GeAsP in #5, 300 K by r²SCAN+rVV10 -> median phonon group velocity (heat-carrying modes, minimum-κ direction) 1.1 km s⁻¹, median relaxation time of heat-carrying phonons along the lowest-κ direction 66 ps
ordered Mg<sub>0.5</sub>Hg<sub>0.25</sub>Cd<sub>0.25</sub>S in #121, 300 K by r²SCAN -> median heat-carrier speed in the most thermally conductive direction 2.1 km s⁻¹, median relaxation time of heat-carrying phonons along the highest-κ direction 5.4 ps
MnCrSb<sub>2</sub>O<sub>8</sub> in #65, 300 K by r²SCAN+U -> median heat-carrier speed in the most thermally conductive direction 3.4 km s⁻¹, median relaxation time of heat-carrying phonons along the highest-κ direction 8.1 ps
Rb<sub>2</sub>In<sub>2</sub>As<sub>2</sub>O in #12, 300 K by r²SCAN+rVV10 -> median heat-carrier speed in the most thermally conductive direction 1.5 km s⁻¹, median relaxation time of heat-carrying phonons along the highest-κ direction 14 ps
1T-PtS2 in P-3m1, at 300 K by r²SCAN+rVV10 -> median heat-carrier speed in the most thermally conductive direction 2.7 km s⁻¹, median relaxation time of heat-carrying phonons along the highest-κ direction 46 ps
InHf<sub>2</sub>(PO<sub>4</sub>)<sub>3</sub> in #167, 300 K by r²SCAN -> median heat-carrier speed 2.0 km s⁻¹
Mo2Te3Se in P3m1, at 300 K by r²SCAN+rVV10 -> median phonon group velocity (heat-carrying modes, minimum-κ direction) 1.4 km s⁻¹, median relaxation time of heat-carrying phonons along the lowest-κ direction 120 ps
YH<sub>2</sub>Br in #164, 300 K by r²SCAN+rVV10 -> median heat-carrier speed in the most thermally conductive direction 2.0 km s⁻¹, median relaxation time of heat-carrying phonons along the highest-κ direction 11 ps
Au2SeS in Cm, at 300 K by r²SCAN+rVV10 -> median heat-carrier speed in the most thermally conductive direction 1.5 km s⁻¹, median relaxation time of heat-carrying phonons along the highest-κ direction 28 ps
ScSbSe<sub>3</sub> in #160, 300 K by r²SCAN+rVV10 -> median phonon group velocity (heat-carrying modes, minimum-κ direction) 1.6 km s⁻¹, median relaxation time of heat-carrying phonons along the lowest-κ direction 81 ps
PrV<sub>2</sub>O<sub>6</sub>(IO<sub>3</sub>) in #57, 300 K by r²SCAN -> median heat-carrier speed in the most thermally conductive direction 1.9 km s⁻¹, median relaxation time of heat-carrying phonons along the highest-κ direction 2.3 ps
tritin tetroxide (Sn<sub>3</sub>O<sub>4</sub>) in #14, 300 K by r²SCAN+rVV10 -> median phonon group velocity (heat-carrying modes, minimum-κ direction) 1.3 km s⁻¹, median relaxation time of heat-carrying phonons along the lowest-κ direction 78 ps
Mn<sub>2</sub>TiTe<sub>6</sub> in #12, 300 K by r²SCAN+rVV10 -> median phonon group velocity (heat-carrying modes, minimum-κ direction) 0.94 km s⁻¹, median relaxation time of heat-carrying phonons along the lowest-κ direction 34 ps
CaCrSi<sub>4</sub>O<sub>10</sub> in #130, 300 K by r²SCAN+U -> median heat-carrier speed in the most thermally conductive direction 2.2 km s⁻¹
Ga2Te3 in Imm2, at 600 K by r²SCAN+rVV10 -> median phonon group velocity (heat-carrying modes, minimum-κ direction) 1.0 km s⁻¹, median relaxation time of heat-carrying phonons along the lowest-κ direction 11 ps
Ba<sub>3</sub>ScRhO<sub>6</sub> in #167, 600 K by r²SCAN -> median phonon group velocity (heat-carrying modes, minimum-κ direction) 2.0 km s⁻¹, median relaxation time of heat-carrying phonons along the lowest-κ direction 6.9 ps